## Al4CuTi (space group Amm2, orthorhombic)
GGA-PBEsol results
volume of the unit cell: 177.0 Å³
number of atoms in the cell: 12
volume per atom: 14.75 Å³

## SrMgCdSbBi (space group Cm)
GGA-PBEsol results
volume of the unit cell (10 atoms): 303.8 Å³

## CaIrSnZn (space group C2/m, monoclinic)
r²SCAN results
unit cell volume: 338.1 Å³
number of atoms in the cell: 16

## AlGaN2Ti4 (space group P-6m2, hexagonal)
OFR2 results
unit-cell volume: 102.8 Å³
number of formula units Z: 1